Computed values

When Ru2Co3Si5 [P4/mmm] is calculated with SevenNet-0 (machine-learned potential), the unit-cell volume (Z = 1) is 116.7 Å³.

We ran DFT (PBE) on C2GeSi3 [I-4m2] and found that its unit-cell volume is 160.6 Å³, its number of formula units Z is 2 and its volume per atom is 13.38 Å³.

We ran HSE06 hybrid DFT on PdPtSb [F-43m] and found that its unit-cell volume (Z = 4) is 235.4 Å³ and its volume per atom is 19.61 Å³.

We ran r²SCAN+rVV10 on BrClGa2La2 [P3m1] and found that its unit-cell volume is 168.8 Å³ and its number of formula units Z is 1.

We ran PET-OMAD-S (machine-learned potential) on InIr4Sc5 [P4/mmm] and found that its unit-cell volume is 174.0 Å³ and its number of formula units Z is 1.

When BiLaSe [P4/nmm] is calculated with r²SCAN+rVV10, the unit-cell volume (Z = 2) is 175.8 Å³ and the volume per atom is 29.30 Å³.

We ran r2SCAN meta-GGA on AgSr8 [I4/mmm] and found that its unit-cell volume (18 atoms) is 888.4 Å³.

When CdEuGeSe4 [Ama2] is calculated with rVV10, the unit-cell volume (Z = 4) is 779.8 Å³.

When Co2NbSi [Fm-3m] is calculated with SCAN, the unit-cell volume (16 atoms) is 201.5 Å³.

When BrIPb [Pnma] is calculated with HSEsol, the unit-cell volume (Z = 4) is 396.8 Å³.

We ran r²SCAN+rVV10 on K3GeTe3 [C2/c] and found that its unit-cell volume is 2055 Å³, its number of atoms in the cell is 56 and its volume per atom is 36.70 Å³.

We ran PET-OMAD-S (machine-learned potential) on Pb3STe2 [P-3m1] and found that its unit-cell volume (Z = 1) is 184.2 Å³.

We ran r²SCAN+rVV10 on In4Nb3O6 [P-6m2] and found that its unit-cell volume (Z = 1) is 186.2 Å³.

We ran MACE-MPA-0 (machine-learned potential) on BaSrHf2O6 [Imm2] and found that its unit-cell volume is 288.6 Å³, its number of formula units Z is 2 and its volume per atom is 14.43 Å³.

We ran optB86b-vdW on CSi [P6_3/mmc] and found that its unit-cell volume (4 atoms) is 33.87 Å³.

We ran HSE06+D3 on BiCmBr6 [R3] and found that its unit-cell volume (hexagonal axes, 24 atoms) is 803.5 Å³.